{"formula": "Hf-Si-Sr-O glass (cation ratio Hf:Si:Sr = 52:32:16)", "xc": "r2SCAN+rVV10", "remark": "a learned potential made the glass", "site-averaged Hf Born charge [e]": 4.61, "site-averaged O Born charge [e]": -2.10, "site-averaged Si Born charge [e]": 3.36, "site-averaged Sr Born charge [e]": 2.60}
{"formula": "Bi2Ge2S5", "sg": "P-3m1, No. 164", "case": "mobile electrons", "xc": "r2SCAN with spin–orbit coupling", "remark": "The undoped crystal's own electrons and holes change the coefficient by 10 μV/K or more up to 10¹⁹ per cm³ at 600 K and up to 10²⁰ at 900 K, and the second set's often at heavier doping and lower temperature too. Those values, of which some even have their sign reversed, hang on the gap, and on giving electrons and holes the same relaxation time. r2SCAN usually makes a gap too narrow. HSE06 gives these bands a gap of 0.62 eV", "thermopower at 300 K for a doping level of 1e+18 cm⁻³ [μV K⁻¹]": -381, "thermopower at 300 K for a doping level of 1e+19 cm⁻³ [μV K⁻¹]": -204, "thermopower at 300 K for a doping level of 1e+20 cm⁻³ [μV K⁻¹]": -93}
{"formula": "NaBC", "sg": "P6_3/mmc, No. 194", "case": "(0001) biaxial strain, ε∥ = +3%, ε⊥ = 0", "xc": "HSE06", "calculated band gap Eg [eV]": 1.92}
{"formula": "In2Li2SiS6", "sg": "Cc, No. 9", "xc": "r²SCAN", "piezoelectric stress coefficient e33 maximized over crystal orientation [C m⁻²]": 0.24, "maximum longitudinal piezoelectric strain constant [pC/N]": 6.0, "highest shear-mode piezoelectric charge coefficient [pC/N]": 11.3, "absolute hydrostatic piezoelectric constant dh [pC/N]": 1.0, "maximum longitudinal piezoelectric voltage coefficient [mV m/N]": 75.7, "highest thickness coupling coefficient k_t² [%]": 1.1}
{"formula": "intermetallic V9Ir(010) surface", "sg": "C2/m, No. 12", "case": "thickness t = 4.2 Å", "xc": "r2SCAN+rVV10", "vacuum work function [eV]": 4.78}
{"formula": "TaCu2LiSeS3", "sg": "C2, No. 5", "xc": "MACE-MPA-0 (machine-learned potential)", "formation enthalpy [eV per atom]": -0.78}
{"formula": "monoclinic hafnium oxide", "case": "interstitial H next to Mg on the Hf site", "xc": "PBE0", "charge-state transition level (-1/-3) referenced to the VBM [eV]": 5.11}
{"formula": "AgAlTeSe", "sg": "I212121", "case": "at 300 K", "xc": "r2SCAN+rVV10", "phonon frequency at 50% of cumulative κ_lat (grain size 100 nm) [cm⁻¹]": 36, "phonon frequency at 90% of cumulative κ_lat (grain size 100 nm) [cm⁻¹]": 132}
{"formula": "strontium calcium silicide SrCaSi", "sg": "Pnma, No. 62", "case": "Cr on the Ca site", "xc": "r2SCAN with HSE06 band edges", "zero-phonon line for hole capture in charge state -1 [eV]": 0.46, "relaxation energy for hole capture in charge state -1 [eV]": 0.13, "PL peak position for radiative hole capture by the -1 charge state [eV]": 0.34, "300 K emission peak width (FWHM) for capture of a VBM hole by the -1 charge state [eV]": 0.19}
{"formula": "rhenium molybdenum boride ReMoB2", "sg": "Amm2, No. 38", "xc": "r²SCAN", "lowest q = 0 optical phonon frequency ν_opt (minus sign if imaginary) [cm⁻¹]": 150.3}
{"formula": "GaAl4P5", "sg": "Imm2", "case": "at 300 K", "xc": "r²SCAN", "median mean free path of heat carriers [nm]": 320, "median vg (heat carriers) [km/s]": 3.8, "median lifetime of heat-carrying phonons [ps]": 80}
{"formula": "magnesium lanthanum tantalum oxide Mg2LaTaO6", "sg": "R-3, No. 148", "case": "pressurized to 10 GPa", "xc": "HSE06", "calculated band gap Eg [eV]": 6.00}
{"formula": "Al2Sr2GeO7", "sg": "P2_1, No. 4", "xc": "r²SCAN", "high-frequency dielectric constant ε∞": 2.89, "lattice contribution to the permittivity ε_latt": 5.09, "optical index n": 1.70, "optical anisotropy Δn": 0.003, "sub-gap reflectivity R": 0.067, "electronic dipole polarizability [Å³ per formula unit]": 15.5}
{"formula": "barium bismuth oxide Ba3Bi2O8", "sg": "C2/c, No. 15", "case": "treated as non-magnetic", "xc": "r²SCAN", "formation enthalpy [eV per atom]": -1.94}
{"formula": "barium silver ruthenium oxide BaAgRu2O8", "sg": "C2/m, No. 12", "xc": "r²SCAN", "⟨V_Bader⟩(Ag) [Å^3]": 16.4, "⟨V_Bader⟩(Ba) [Å^3]": 25.6, "⟨V_Bader⟩(Ru) [Å^3]": 12.5, "⟨V_Bader⟩(O) [Å^3]": 16.5}
{"formula": "AgSnGaF6", "sg": "P312", "case": "at 20 GPa", "xc": "PET-OMat-S (machine-learned potential)", "volume per atom [Å^3/atom]": 12.3}
{"formula": "intermetallic CaY2In9", "sg": "P4/mmm, No. 123", "case": "neutral missing In atom (site 2 of 4), pure-element reservoirs, 24-atom supercell", "xc": "rMS-RPBEl", "remark": "doubtful: it includes the strain energy of another functional's geometry", "E_form [eV]": 1.15}
{"formula": "LaAc3N4", "sg": "Cmmm", "xc": "r²SCAN", "ε1 at 633 nm": 6.2, "dielectric loss factor ε″ at 633 nm wavelength": 3.3}
{"formula": "ScCoFeGe2", "sg": "I-4m2", "case": "-1.5% biaxial strain in the (001) plane", "xc": "HSE06", "lowest q = 0 optical phonon frequency ν_opt (minus sign if imaginary) [cm⁻¹]": 138.0}
{"formula": "KEuMo2O8", "sg": "P-1", "xc": "r²SCAN", "isochoric specific heat capacity (298 K) [J/g·K]": 0.448}
{"formula": "2H-MoTe2", "sg": "P63/mmc", "case": "Pm on Mo's site, in the growth that favours it most", "xc": "r2SCAN+rVV10 with HSE06 band edges", "remark": "further charges may be stable", "formation energy at the VBM for charge state 0 [eV]": 3.06, "formation energy at the VBM for charge state -1 [eV]": 3.50}
{"formula": "zirconium diantimonide", "sg": "I4/mcm, No. 140", "xc": "r²SCAN", "partial DOS of Zr 4d states at EF per eV and Zr atom": 0.20, "partial DOS of Sb 5s states at EF per eV and Sb atom": 0.003, "partial DOS of Sb 5p states at EF per eV and Sb atom": 0.081}
{"formula": "intermetallic SrPt6Au6", "sg": "Immm, No. 71", "xc": "r²SCAN", "main component Vzz of the EFG tensor at Sr [×10²¹ V/m²]": -0.59, "asymmetry parameter of the electric field gradient at Sr": 0.20, "size of the Sr NMR quadrupolar coupling CQ [MHz]": 4.34, "highest nuclear quadrupole resonance frequency of strontium [MHz]": 0.721}
{"formula": "Rh3Mg on amorphous HfO2", "xc": "r2SCAN with HSE06 band edges", "remark": "a learned potential made the glass; doubtful", "p-type Schottky barrier height [eV]": 3.79}